With DFT (PBEsol), we obtain for AuTa5C4 (P63/mmc) a magnetic moment per atom of 0.00 μ_B/atom.
With r2SCAN meta-GGA, we obtain for Mn5SrP3 (Cmcm) a Mn 3d orbital occupancy per atom of 5.8, a mean energy of the filled manganese 3d states measured from the Fermi level of -3.02 eV, a P 3p orbital occupancy per atom of 4.2 and a mean energy of the filled phosphorus 3p states measured from the Fermi level of -4.54 eV.
Calculations on Cu3Pt9B5 (P-62m) with HSE06 + SOC yield an intrinsic conductivity per unit relaxation time (σ/τ) at room temperature of 210 ×10¹⁸ per Ω m s, an intrinsic conductivity per unit relaxation time (σ/τ) at T = 600 K of 220 ×10¹⁸ per Ω m s and an intrinsic conductivity per unit relaxation time (σ/τ) at T = 900 K of 220 ×10¹⁸ per Ω m s.
With r2SCAN meta-GGA, we obtain for P at infinite dilution in monoclinic Ni4B3 (remark: it replaces B) a dissolution enthalpy under solute-saturated conditions of 1.27 eV and a volume change of 5.3 Å³ per solute atom.
With r2SCAN+rVV10, we obtain for Ag2SrSiSe4(010) surface (I222) (2 Se termination above SrAg2Si) a shift of the outer Se atoms toward the vacuum, relative to the slab midplane of 0.10 Å.
With HSE06 hybrid DFT, we obtain for MnCrTi3P6O24 (P1) a largest unsigned sphere-projected magnetic moment among manganese sites of 4.34 μ_B and a largest unsigned sphere-projected magnetic moment among chromium sites of 1.71 μ_B.
Calculations on α-Zn2BaAs2 (Pnma) with r2SCAN meta-GGA yield an rms atomic displacement of barium per Cartesian direction at 298 K of 0.105 Å, an rms atomic displacement of zinc per Cartesian direction at 298 K of 0.104 Å and an rms atomic displacement of arsenic per Cartesian direction at 298 K of 0.090 Å.
Calculations on ThCuRbS3 (Cmcm) (T = 300 K) with r2SCAN+rVV10 yield a median phonon mean free path for heat conduction of 17 nm, a median vg of heat-carrying phonons of 1.8 km s⁻¹ and a thermal-conductivity-weighted median phonon lifetime of 10 ps.
With HSE06 hybrid DFT, we obtain for MnTi5(PO4)6 (P1) a largest unsigned sphere-projected magnetic moment among manganese sites of 4.14 μ_B and a largest unsigned sphere-projected magnetic moment among titanium sites of 1.26 μ_B.
Calculations on silver tetrathiophosphate (Ag3PS4) (Pmn21) with r2SCAN meta-GGA yield a max. phonon frequency of 539 cm-1 and a highest zone-centre LO frequency of 539 cm-1.
Calculations on Sn4CrSe8 (R-3m) with r2SCAN+rVV10 yield a largest magnetic moment from the spin density integrated over an atomic sphere of 3.16 μ_B.
Calculations on electrons in Ti2Ru3As2 (R3m) with r2SCAN + SOC (remark: The undoped crystal's own electrons and holes change the coefficient by 10 μV/K or more up to 10¹⁹ per cm³ at 600 K and up to 10²⁰ at 900 K, and the second set's often at heavier doping and lower temperature too. Those values, of which some even have their sign reversed, hang on the gap, and on giving electrons and holes the same relaxation time. r2SCAN usually makes a gap too narrow. HSE06 gives these bands a gap of 0.86 eV) yield a thermopower at room temperature for a doping level of 1e+18 cm⁻³ of -611 μV K⁻¹, a thermopower at room temperature for a doping level of 1e+19 cm⁻³ of -414 μV K⁻¹, a thermopower at room temperature for a doping level of 1e+20 cm⁻³ of -230 μV K⁻¹ and a thermopower at room temperature for a doping level of 1e+21 cm⁻³ of -90 μV K⁻¹.
Calculations on Pt2NaS3 (R-3m) with DFT (PBEsol) yield a frequency of the lowest Γ-point optical mode (negative values denote imaginary frequencies) of 64.28 cm-1.
With r2SCAN meta-GGA, we obtain for 3R-LiTiS2 (R-3m) a near-Fermi-level density of states (DOS, window half-width ≈ 0.4 eV) of 0.544 states/eV per atom.
Calculations on 4H-carborundum (ε_biax = -2.4% in the (0001) plane) with HSE06+BSE yield a n_BSE(589 nm) of 2.627. Experimentally, unstrained SiC (4H, P63mc) has a refractive index of 2.64 (at 600 nm).
Calculations on corundum-type Nb2Mg4O9 (T = 600 K) with r2SCAN meta-GGA yield a cubic-to-harmonic force ratio in percent at classical thermal displacements of 21, a percentage contribution of four-phonon processes to the scattering of heat-carrying phonons of 11 and a coherences' conductivity κC as a percentage of total lattice thermal conductivity of 23.
Calculations on Bi2Zn2Ba3Sb2 (C2/m) with r2SCAN+rVV10 yield an elastic modulus c46 of 5.9 GPa.
Calculations on AlLaSiO5 (C2/c) with HSE06+BSE (remark: doubtful) yield an exciton binding energy (lowest direct state) of 1.539 eV and a spectral position of the lowest-energy bright exciton of 5.797 eV.
With rVV10, we obtain for Pt2TaSe4Te2 (C2/m) a mean Ta-site bond distance (CN = 6) of 2.692 Å.
With r2SCAN meta-GGA, we obtain for Ba3Sr2Ag2 (C2/m) a shear modulus of elasticity of 7.1 GPa, a modulus of elasticity of 18.0 GPa, a Poisson ratio of 0.27, a mass density of 4.17 g/cm³, an incompressibility K of 12.3 GPa and a universal elastic anisotropy index of 0.84.
Calculations on Sn4AgRh2 (R-3m) with r2SCAN meta-GGA yield a rhodium 4d density of states at the Fermi energy per eV per rhodium atom of 0.39, a silver 4d density of states at the Fermi energy per eV per silver atom of 0.058, a tin 5s density of states at the Fermi energy per eV per tin atom of 0.055 and a tin 5p density of states at the Fermi energy per eV per tin atom of 0.36.
Calculations on Zn2La2Ca (Cmcm) with r2SCAN meta-GGA yield a free-carrier plasma frequency of 2.62 eV, a Fermi-surface rms average of vF of 2.65 ×10⁵ m/s, a product of electrical resistivity ρ and carrier mean free path λ of 21.5 ×10⁻¹⁶ Ω m², a plasma frequency along the direction where it is lowest of 2.12 eV, a highest plasma frequency ωp in any direction of 2.84 eV and a ρλ product along the best axis of 18.4 ×10⁻¹⁶ Ω m².
With the study of a defect in HSE06 (with r2SCAN+rVV10's lattice and size correction), we obtain for the Hf_Sr defect in In2SrTe2Se2 (Cccm) a HSE06 energy separation between the deepest defect level and the nearest band edge of 0.94 eV.
With DFT-LDA, we obtain for the Ag_Li defect (next to 6 Cl) in Li4Cl3Br (Pm-3m) (site fraction 1/16) a computed largest gap near EF of 3.923 eV and a computed highest occupied to lowest unoccupied eigenvalue gap of 3.923 eV.